| Formula | Symmetry | Case | Theory | Remark | Result | observed |
|---|---|---|---|---|---|---|
| orthorhombic Pt$_{2}$P | Cmc2$_{1}$, orthorhombic | - | r2SCAN | - | NN Pt–P separation 2.26 Å | - |
| rhombohedral Sr$_{3}$CaY$_{3}$Se$_{8}$ | R$\bar{3}$m, rhombohedral | - | r2SCAN+rVV10 | - | average net Bader charge per Sr atom 1.47 e; average net Bader charge per Ca atom 1.47 e; average net Bader charge per Y atom 1.91 e; average net Bader charge per Se atom -1.45 e | - |
| trigonal ZrGe$_{2}$O$_{6}$ | P$\bar{3}$1m, trigonal | - | r2SCAN | without LO-TO splitting | highest Γ-point phonon frequency 768 1/cm | - |
| Nb$_{6}$Co$_{7}$ μ phase | - | +2% strain along the [0001] axis, no transverse cell relaxation | PBEsol | doubtful | total magnetic moment per atom 0.0 μB per atom | - |
| tetragonal Ag$_{2}$InBSe$_{4}$ | I$\bar{4}$, tetragonal | - | r2SCAN | doubtful | lattice thermal conductivity perpendicular to the c axis at room temperature 0.667 W/m-K | - |
| GdCu2 | Imma | - | r2SCAN | - | formation energy per atom -0.2 eV atom⁻¹ | - |
| monoclinic Be$_{2}$ZnSe$_{3}$ | Cc, monoclinic | ε$_{biax}$ = +3.6% in the (001) plane, all other strains zero | DD-r2SCANH | - | calculated E$_{g}$^dir 4.057 eV | - |
| monoclinic Ca$_{5}$Si$_{2}$N$_{6}$ | C2/c, monoclinic | absolute temperature 600 K | r2SCAN | - | lattice thermal conductivity κ$_{L}$ in the a direction 1.8 W/m-K; b-axis lattice thermal conductivity 1.4 W/m-K; κ$_{L}$ along c 1.6 W/m-K | - |
| tetragonal MgZr$_{2}$Mn | P4/mmm, tetragonal | - | r2SCAN | - | imaginary part of the dielectric constant due to interband transitions at 0.5 eV 29; imaginary part of the dielectric constant due to interband transitions at 0.75 eV 32; imaginary part of the dielectric constant due to interband transitions at 1 eV 28; imaginary part of the dielectric constant due to interband transitions at 1.25 eV 25; imaginary part of the dielectric constant due to interband transitions at 1.5 eV 32; imaginary part of the dielectric constant due to interband transitions at 2 eV 22 | - |
| X2 phase Y$_{2}$SiO$_{5}$ | - | chlorine at the oxygen position (ClO), Wyckoff position 8f (0.09, 0.5, 0.14), at the chemical potential limit most favorable to the defect | r2SCAN with HSE06 band edges | - | ΔE$_{f}$(q = +1) with the Fermi energy at the VBM -1.52 eV; ΔE$_{f}$(q = 0) with the Fermi energy at the VBM 3.46 eV; ΔE$_{f}$(q = -1) with the Fermi energy at the VBM 7.78 eV | - |
| orthorhombic HgC$_{10}$N$_{2}$H$_{8}$Br$_{2}$ | Cmmm, orthorhombic | - | GW (G0W0@r2SCAN) | - | calculated smallest direct gap 4.10 eV; quasiparticle residue at the top of the valence band 0.78; quasiparticle renormalization factor Z at the CBM 0.79; calculated E$_{gap}$ with SO coupling 3.70 eV; calculated minimum direct band gap with spin-orbit coupling 4.03 eV | - |
| monoclinic Rb$_{3}$Ta$_{2}$AsS$_{11}$ | Cc, monoclinic | - | r2SCAN+rVV10 | - | calculated smallest direct gap 2.18 eV; calculated E$_{gap}$ with SO coupling 2.08 eV | optical gap = 2.21 eV (powder, electronic absorption spectroscopy) |
| monoclinic In$_{4}$GaP$_{2}$As$_{3}$ | C2, monoclinic | (100) face, 14.0 Å thick film | HISS | - | calculated energy band gap 1.6 eV | - |
| tetragonal K$_{2}$N$_{3}$Br | P4/mbm, tetragonal | - | PET-OMat-S (machine-learned potential) | - | elastic stiffness constant C$_{44}$ 2.94 GPa; Poisson's ratio (Hill) 0.254; speed of sound (longitudinal, polycrystalline) 3.573 km/s; transverse elastic wave velocity in the polycrystal 2.053 km/s; θ$_{D}$^el 239.5 K | - |
| orthorhombic MoCrNiRh | Pmmm, orthorhombic | - | r2SCAN | - | real part ε$_{1}$ of the complex permittivity for 633 nm light 1.6; imaginary part of the dielectric function at 633 nm 46 | - |
| hexagonal CaZnOS | P6$_{3}$mc, hexagonal | - | PBEsol | - | formation energy per atom -1.9 eV atom⁻¹ | - |